- LaAlSe<sub>2</sub> (P2<sub>1</sub>, monoclinic): HSE06 hybrid DFT lowest optical phonon at the zone centre (negative if imaginary) 78.04 cm⁻¹
- AuCrO<sub>2</sub> (P6<sub>3</sub>/mmc, hexagonal): MACE-MPA-0 (machine-learned potential) (remark: not the ground state) lowest optical phonon at the zone centre (negative if imaginary) 59.47 cm⁻¹
- Ti<sub>2</sub>N (Cmcm, orthorhombic): MACE-MPA-0 (machine-learned potential) lowest optical phonon at the zone centre (negative if imaginary) 144.8 cm⁻¹
- LiGaSeS (I212121), +1.5% biaxial strain in the (001) plane, other dimensions held: HSEsol lowest optical phonon at the zone centre (negative if imaginary) 90.12 cm⁻¹